Computed values

We ran r²SCAN on intermetallic CoNi (P4/nmm, tetragonal) and found that its energy above hull is 27 meV/atom, its cohesive energy is 4.69 eV/atom, its states at Fermi level is 0.83 per eV per atom, its unenhanced Sommerfeld coefficient is 3.94 mJ/(mol K²) and its density is 9.20 g/cm³.
When the potassium americium sulfide KAmS2 (R-3m, rhombohedral) is calculated with r²SCAN+rVV10, the energy above hull is 0.0 meV/atom, the cohesive energy is 4.32 eV/atom, the states at Fermi level is 0.58 per eV per atom, the unenhanced Sommerfeld coefficient is 5.44 mJ/(mol K²), the density is 5.39 g/cm³ and the formation energy with spin-orbit coupling is -1.938 eV/atom.
When Mg4MnPd15 (P4/mmm) is calculated with r²SCAN, the energy above hull is 7 meV/atom, the cohesive energy is 4.02 eV/atom, the states at Fermi level is 0.89 per eV per atom, the unenhanced Sommerfeld coefficient is 41.8 mJ/(mol K²) and the density is 9.60 g/cm³.
When Sr3Ca5Mn4Fe4O24 (Cm, monoclinic) is calculated with r²SCAN+U, the energy above hull is 33 meV/atom, the states at Fermi level is 0.10 per eV per atom, the unenhanced Sommerfeld coefficient is 9.6 mJ/(mol K²) and the density is 4.94 g/cm³.
We ran r²SCAN on TaNbMo6 (P4/mmm) and found that its energy above hull is 9 meV/atom, its cohesive energy is 6.13 eV/atom, its states at Fermi level is 0.53 per eV per atom, its unenhanced Sommerfeld coefficient is 9.92 mJ/(mol K²), its density is 10.95 g/cm³ and its formation energy with spin-orbit coupling is -0.107 eV/atom.
We ran r²SCAN on Sc4CBi2 (I4/mmm, tetragonal) and found that its energy above hull is 0.0 meV/atom, its cohesive energy is 4.87 eV/atom, its states at Fermi level is 0.72 per eV per atom, its unenhanced Sommerfeld coefficient is 11.90 mJ/(mol K²), its density is 6.61 g/cm³ and its formation energy with spin-orbit coupling is -0.803 eV/atom.
When LaScPd2 (R-3m) is calculated with r²SCAN, the energy above hull is 79 meV/atom, the cohesive energy is 4.84 eV/atom, the states at Fermi level is 0.76 per eV per atom, the unenhanced Sommerfeld coefficient is 7.16 mJ/(mol K²) and the density is 7.28 g/cm³.
When the copper indium uranium telluride CuInUTe3 (Cmcm, orthorhombic) is calculated with r²SCAN+rVV10, the energy above hull is 74 meV/atom, the cohesive energy is 3.98 eV/atom, the states at Fermi level is 0.33 per eV per atom, the unenhanced Sommerfeld coefficient is 4.68 mJ/(mol K²), the density is 7.38 g/cm³ and the formation energy with spin-orbit coupling is -0.584 eV/atom.
We ran r²SCAN on ZrTiIn2 (P4/mmm) and found that its energy above hull is 26 meV/atom, its cohesive energy is 4.13 eV/atom, its states at Fermi level is 0.51 per eV per atom, its unenhanced Sommerfeld coefficient is 4.80 mJ/(mol K²) and its density is 7.40 g/cm³.
Measurements on Cr2N (hexagonal, P-31m) find a cohesive energy of 4.78 eV per atom (atomization enthalpy at 298 K, thermochemical cycle) and a density of 6.51 g/cm³ (theoretical). When dichromium nitride (Cr2N) (P2/c, monoclinic) is calculated with r²SCAN, the energy above hull is 127 meV/atom, the cohesive energy is 4.37 eV/atom, the states at Fermi level is 0.10 per eV per atom, the unenhanced Sommerfeld coefficient is 0.69 mJ/(mol K²) and the density is 6.10 g/cm³.
We ran r²SCAN on the dysprosium molybdenum carbide DyMoC2 (Pnma, orthorhombic) and found that its energy above hull is 21 meV/atom, its states at Fermi level is 0.34 per eV per atom, its unenhanced Sommerfeld coefficient is 3.16 mJ/(mol K²) and its density is 9.05 g/cm³.
We ran r²SCAN on Sc3AsP (Pmmn, orthorhombic) and found that its energy above hull is 62 meV/atom, its cohesive energy is 4.98 eV/atom, its states at Fermi level is 0.54 per eV per atom, its unenhanced Sommerfeld coefficient is 6.30 mJ/(mol K²) and its density is 4.00 g/cm³.
We ran r²SCAN on intermetallic Ti4Co2AgIn4 (P2/m, monoclinic) and found that its energy above hull is 36 meV/atom, its cohesive energy is 3.95 eV/atom, its states at Fermi level is 0.51 per eV per atom, its unenhanced Sommerfeld coefficient is 13.2 mJ/(mol K²) and its density is 7.52 g/cm³.
We ran r²SCAN on the scandium zirconium antimonide Sc2Zr3Sb3 (P63/mcm, hexagonal) and found that its energy above hull is 77 meV/atom, its cohesive energy is 4.90 eV/atom, its states at Fermi level is 0.81 per eV per atom, its unenhanced Sommerfeld coefficient is 15.28 mJ/(mol K²), its density is 6.78 g/cm³ and its formation energy with spin-orbit coupling is -0.806 eV/atom.
When intermetallic LaAg2Sn (P63/mmc, hexagonal) is calculated with r²SCAN, the energy above hull is 107 meV/atom, the cohesive energy is 3.67 eV/atom, the states at Fermi level is 0.81 per eV per atom, the unenhanced Sommerfeld coefficient is 7.60 mJ/(mol K²), the density is 8.13 g/cm³ and the formation energy with spin-orbit coupling is -0.437 eV/atom.
When Sc7In3 (Immm) is calculated with r²SCAN, the energy above hull is 15 meV/atom, the cohesive energy is 3.96 eV/atom, the states at Fermi level is 0.57 per eV per atom, the unenhanced Sommerfeld coefficient is 13.5 mJ/(mol K²) and the density is 4.72 g/cm³.
We ran r²SCAN on the strontium copper silicide SrCu4Si2 (Cmmm, orthorhombic) and found that its energy above hull is 53 meV/atom, its cohesive energy is 4.05 eV/atom, its states at Fermi level is 0.35 per eV per atom, its unenhanced Sommerfeld coefficient is 5.81 mJ/(mol K²) and its density is 6.02 g/cm³.
When the silver gold sulfide Ag2AuS2 (I4/mmm, tetragonal) is calculated with r²SCAN+rVV10, the energy above hull is 35 meV/atom, the cohesive energy is 3.34 eV/atom, the states at Fermi level is 0.20 per eV per atom, the unenhanced Sommerfeld coefficient is 2.40 mJ/(mol K²), the density is 7.85 g/cm³ and the formation energy with spin-orbit coupling is -0.072 eV/atom.
We ran r²SCAN on intermetallic Li2ZnGa (F-43m, cubic) and found that its energy above hull is 0.0 meV/atom, its cohesive energy is 2.20 eV/atom, its states at Fermi level is 0.22 per eV per atom, its unenhanced Sommerfeld coefficient is 2.12 mJ/(mol K²) and its density is 4.35 g/cm³.
Measurements on YbP (Fm-3m) find a density of 7720 kg/m³ (NaCl structure, single crystal, X-ray lattice constants). When NaCl-type ytterbium phosphide (YbP) is calculated with r²SCAN, the energy above hull is 0.0 meV/atom, the cohesive energy is 4.14 eV/atom, the states at Fermi level is 2.27 per eV per atom, the unenhanced Sommerfeld coefficient is 10.72 mJ/(mol K²), the density is 7.69 g/cm³ and the formation energy with spin-orbit coupling is -1.499 eV/atom.
We ran r²SCAN on the yttrium cobalt aluminum germanide Y2Co3AlGe4 (P-4m2, tetragonal) and found that its energy above hull is 96 meV/atom, its cohesive energy is 4.66 eV/atom, its states at Fermi level is 0.46 per eV per atom, its unenhanced Sommerfeld coefficient is 10.9 mJ/(mol K²) and its density is 6.84 g/cm³.
We ran r²SCAN on intermetallic Sc6PtSn2 (P-62m, hexagonal) and found that its energy above hull is 26 meV/atom, its cohesive energy is 4.81 eV/atom, its states at Fermi level is 0.73 per eV per atom, its unenhanced Sommerfeld coefficient is 15.39 mJ/(mol K²), its density is 5.70 g/cm³ and its formation energy with spin-orbit coupling is -0.772 eV/atom.
When Ca3ZnSn2 (Pnma) is calculated with r²SCAN, the energy above hull is 33 meV/atom, the cohesive energy is 3.02 eV/atom, the states at Fermi level is 0.40 per eV per atom, the unenhanced Sommerfeld coefficient is 5.64 mJ/(mol K²), the density is 4.03 g/cm³ and the formation energy with spin-orbit coupling is -0.647 eV/atom.
When intermetallic InGaSn (I4mm, tetragonal) is calculated with r²SCAN, the energy above hull is 143 meV/atom, the cohesive energy is 2.69 eV/atom, the states at Fermi level is 0.41 per eV per atom, the unenhanced Sommerfeld coefficient is 2.91 mJ/(mol K²), the density is 7.01 g/cm³ and the formation energy with spin-orbit coupling is 0.146 eV/atom.